Simulation summary

HoGa₂ (P6/mmm, hexagonal) by r²SCAN, harmonic → ω_upper/ω_lower of the lowest phonon gap (r2SCAN, 1 if none) 1, vibrational zero-point energy at the r²SCAN level 25.6 meV/atom, vib. entropy (298 K, r2SCAN) 117.9 J/(mol K)
Ca4Te3S (P4/mmm), element: S by r²SCAN+rVV10, harmonic → ω_upper/ω_lower of the lowest phonon gap (r2SCAN, 1 if none) 1, vibrational zero-point energy at the r²SCAN level 25.6 meV/atom, vib. entropy (298 K, r2SCAN) 306.4 J/(mol K), average vibrational frequency of S (r2SCAN) 161 cm⁻¹, mean force constant of S (r2SCAN) 54 N/m, single-axis r.m.s. atomic displacement √⟨u²⟩ of S at T = 0 K (r2SCAN meta-GGA) 0.0612 Å
Sr₄W₃S₇ (Fm-3m, cubic) by r²SCAN, harmonic → ω_upper/ω_lower of the lowest phonon gap (r2SCAN, 1 if none) 1.09, vibrational zero-point energy at the r²SCAN level 34.7 meV/atom, vib. entropy (298 K, r2SCAN) 440 J/(mol K)
Fe₃Ni₁₃ (P4/mmm, tetragonal) by r²SCAN, harmonic → ω_upper/ω_lower of the lowest phonon gap (r2SCAN, 1 if none) 1, vibrational zero-point energy at the r²SCAN level 39.2 meV/atom, vib. entropy (298 K, r2SCAN) 424 J/(mol K)
La2IrO6 (P21/c) by harmonic phonons (r²SCAN, with PBEsol+U's Born charges) → ω_upper/ω_lower of the lowest phonon gap (r2SCAN, 1 if none) 1.04, vibrational zero-point energy at the r²SCAN level 59.5 meV/atom, vib. entropy (298 K, r2SCAN) 206.1 J/(mol K), lattice specific heat at 298 K in the harmonic approximation (r2SCAN) 179.1 J/(mol K)
rocksalt CaSe by r²SCAN, harmonic → ω_upper/ω_lower of the lowest phonon gap (r2SCAN, 1 if none) 1, vibrational zero-point energy at the r²SCAN level 28.2 meV/atom, vib. entropy (298 K, r2SCAN) 69.6 J/(mol K) [experiment: standard entropy = 67 J/(mol K) (single crystal, 298 K)]
Ba₃SiO₅ (I4/mcm, tetragonal) by r²SCAN, harmonic → ω_upper/ω_lower of the lowest phonon gap (r2SCAN, 1 if none) 1.16, vibrational zero-point energy at the r²SCAN level 57.2 meV/atom, vib. entropy (298 K, r2SCAN) 248.4 J/(mol K)
rocksalt ZnO (Fm-3m, cubic) by r²SCAN, harmonic → ω_upper/ω_lower of the lowest phonon gap (r2SCAN, 1 if none) 1, vibrational zero-point energy at the r²SCAN level 50.1 meV/atom, vib. entropy (298 K, r2SCAN) 46.8 J/(mol K) [experiment: ZnO (P63mc): standard entropy = 10.4 cal/(mol K) (298 K, heat capacity integration)]
La₈Ge₅S (I-4, tetragonal), element: S by r²SCAN, harmonic → ω_upper/ω_lower of the lowest phonon gap (r2SCAN, 1 if none) 1.18, vibrational zero-point energy at the r²SCAN level 19.9 meV/atom, vib. entropy (298 K, r2SCAN) 615 J/(mol K), average vibrational frequency of S (r2SCAN) 160 cm⁻¹, mean force constant of S (r2SCAN) 55 N/m, single-axis r.m.s. atomic displacement √⟨u²⟩ of S at T = 0 K (r2SCAN meta-GGA) 0.0643 Å
ScSnO₂ (R-3m, rhombohedral) by r²SCAN, harmonic → ω_upper/ω_lower of the lowest phonon gap (r2SCAN, 1 if none) 1.09, vibrational zero-point energy at the r²SCAN level 53.0 meV/atom, vib. entropy (298 K, r2SCAN) 96.8 J/(mol K)
TiMoPt₂ (Cmcm, orthorhombic) by r²SCAN, harmonic → ω_upper/ω_lower of the lowest phonon gap (r2SCAN, 1 if none) 1, vibrational zero-point energy at the r²SCAN level 30.8 meV/atom, vib. entropy (298 K, r2SCAN) 132.0 J/(mol K)
CsPaO₃ (Pm-3m, cubic) by r²SCAN, harmonic → ω_upper/ω_lower of the lowest phonon gap (r2SCAN, 1 if none) 1.74, vibrational zero-point energy at the r²SCAN level 43.2 meV/atom, vib. entropy (298 K, r2SCAN) 140.5 J/(mol K), r2SCAN phonon frequency for octahedral tilting (imaginary values given as negative) 180 cm⁻¹